{"compound": "Pt9Sn2Bi", "space_group": "P4/mmm", "method": "r²SCAN", "N(E_F) including spin-orbit coupling [per eV per atom]": 0.37}
{"compound": "Pd5GaTe", "space_group": "P4/mmm", "method": "r²SCAN", "N(E_F) including spin-orbit coupling [per eV per atom]": 0.48}
{"compound": "Ba3FeSb2O6", "space_group": "C2/m", "method": "r2SCAN+U", "N(E_F) including spin-orbit coupling [per eV per atom]": 0.19}
{"compound": "PaCo5P2", "space_group": "Immm", "method": "r²SCAN", "N(E_F) including spin-orbit coupling [per eV per atom]": 0.48}
{"compound": "NiPdIO6", "space_group": "P42nm", "method": "r²SCAN", "N(E_F) including spin-orbit coupling [per eV per atom]": 0.25}
{"compound": "Ca2LaIr", "space_group": "Pnma", "method": "r²SCAN", "N(E_F) including spin-orbit coupling [per eV per atom]": 0.61, "cohesive energy E_c including the spin-orbit interaction [eV atom⁻¹]": 4.00}